We ran r2SCAN+D3(BJ)+SOC on CuF$_{2}$ (cupric fluoride) (Cmce, no. 64) (remark: not the ground state) and found that its magnetic moment per formula unit is 1.00 μB.
When FeRh$_{3}$Al$_{4}$ (Im-3m, no. 229) is calculated with r2SCAN (remark: the magnetic order is undecided), the total spin moment per formula unit is 0.00 μB.
We ran r2SCAN on Pd$_{2}$Cu$_{5}$Hg$_{2}$ (Cmmm, no. 65) and found that its total magnetic moment per formula unit is 0.00 μB.
When CsNp$_{2}$O$_{7}$ (P2/m, no. 10) is calculated with r2SCAN, the total magnetic moment is 0.00 μB/formula unit.
We ran r2SCAN on Hf$_{4}$Zr$_{2}$SiN$_{8}$ (I4/mmm, no. 139) and found that its net moment is 0.00 μB/formula unit.
When RhAg$_{2}$ (I4/mmm, no. 139) is calculated with PBEsol, the magnetic moment is 0.29 μB/formula unit.
When TlCuAu$_{2}$S$_{2}$ (C2/m, no. 12) is calculated with HSE06, the total spin moment is 0.00 μB/formula unit.
We ran r2SCAN on Mn$_{3}$SiN$_{4}$ (I-4m2, no. 119) and found that its magnetic moment per formula unit is 0.00 μB.
When PrZn$_{2}$ (Imma, no. 74) is calculated with r2SCAN (remark: 4f moments left out), the total magnetic moment is 0.00 μB per formula unit.
When V$_{4}$MnRu$_{3}$ (P4/mmm, no. 123) is calculated with r2SCAN, the magnetic moment is 1.8 μB per formula unit.
We ran AM05 on Heusler Mn2VGa (Fm-3m) and found that its total spin moment per formula unit is 1.93 μB.
When Cs2NiCl5 (I4mm) is calculated with r2SCAN50 (remark: another spin order may be lower), the net magnetic moment is 1.00 μB per formula unit.